DFT results

Sr3Mn2RuO9 (P-3m1, #164) by r2SCAN+U -> real part of the dielectric constant at a wavelength of 633 nm 6.2, imaginary part of the dielectric constant at a wavelength of 633 nm 3.6
HoAuAl (Pnma, #62) by r2SCAN meta-GGA -> real part of the dielectric constant at a wavelength of 633 nm -3.6, imaginary part of the dielectric constant at a wavelength of 633 nm 18
Sc2Pt9In (P4/mmm, #123) by r2SCAN meta-GGA -> real part of the dielectric constant at a wavelength of 633 nm 16, imaginary part of the dielectric constant at a wavelength of 633 nm 34
FePdAu2 (P4/mmm, #123) by r2SCAN meta-GGA -> real part of the dielectric constant at a wavelength of 633 nm -6.4, imaginary part of the dielectric constant at a wavelength of 633 nm 19
BaPtAuBi2 (P21/m, #11) by r2SCAN+rVV10 -> real part of the dielectric constant at a wavelength of 633 nm 0.32, imaginary part of the dielectric constant at a wavelength of 633 nm 15
Sc4Rh2Pt3 (C2/m) by r2SCAN meta-GGA -> real part of the dielectric constant at a wavelength of 633 nm -0.26, imaginary part of the dielectric constant at a wavelength of 633 nm 17
MgIn2Al (I-4m2, #119) by r2SCAN meta-GGA -> real part of the dielectric constant at a wavelength of 633 nm -47, imaginary part of the dielectric constant at a wavelength of 633 nm 19
TiPt5Zn2 (I4/mmm, #139) by r2SCAN meta-GGA -> real part of the dielectric constant at a wavelength of 633 nm 1.2, imaginary part of the dielectric constant at a wavelength of 633 nm 42